Simulation summary

Calculations on CaCu5-type lanthanum pentanickel (P6/mmm) with optB88-vdW yield a volume of the conventional unit cell (6 atoms) of 85.86 Å³.

Calculations on Sc5Co4Ga (P4/mmm) with vdW-DF2 yield a unit cell volume (Z = 1) of 168.6 Å³ and a volume per atom of 16.86 Å³.

Calculations on MgCd2PbO4 (Amm2) with MACE-MPA-0 (machine-learned potential) yield a cell volume of 282.5 Å³ and a number of atoms in the cell of 16.

Calculations on Cu2PtNiAl4 (Imma) with r2SCAN yield a unit cell volume (32 atoms) of 416.7 Å³.

Calculations on PtPdNi2 (Pmmm) with PET-OMat-S (machine-learned potential) yield a conventional cell volume of 53.01 Å³ and a number of atoms in the cell of 4.

With rev-vdW-DF2, we obtain for CaI2 (calcium iodide) (P-3m1) a cell volume of 119.7 Å³ and a number of atoms in the cell of 3.

With PBEsol, we obtain for AgMg2AlS4 (I-42m) a unit-cell volume (16 atoms) of 345.8 Å³ and a volume per atom of 21.61 Å³.

Calculations on CaCrF6 (R-3) with HSE12s (remark: doubtful: it relaxed to a cell whose proportions differ from the given one's by over 8%) yield a unit-cell volume (hexagonal axes) of 394.1 Å³ and a number of formula units Z of 3.

With r2SCAN+rVV10, we obtain for YMoN3 (P2_1/m) a conventional cell volume of 152.2 Å³ and a number of formula units Z of 2.

Calculations on Ni6Co3S8 (Imm2) with r2SCAN yield a unit cell volume of 491.6 Å³ and a number of formula units Z of 2.

Calculations on InTaO4 (Cmc21) with PBEsol yield a unit cell volume (24 atoms) of 309.8 Å³ and a volume per atom of 12.91 Å³.

With PBE, we obtain for K2SnI6 (P4/mnc) a volume of the conventional unit cell of 792.7 Å³ and a number of atoms in the cell of 18.

Calculations on CeIrGe3 (I4mm) with PBEsol yield a volume of the unit cell (Z = 2) of 190.3 Å³ and a volume per atom of 19.03 Å³.

With Tersoff (force field), we obtain for SiGe (Pmma) a unit-cell volume (4 atoms) of 85.10 Å³ and a volume per atom of 21.27 Å³.

With r2SCAN-L, we obtain for IrPtCu (P4/nmm) a unit-cell volume of 84.21 Å³, a number of atoms in the cell of 6 and a volume per atom of 14.03 Å³.

With RPBE, we obtain for CrB-type yttrium monosilicide a cell volume V of 176.8 Å³, a number of formula units Z of 4 and a volume per atom of 22.10 Å³.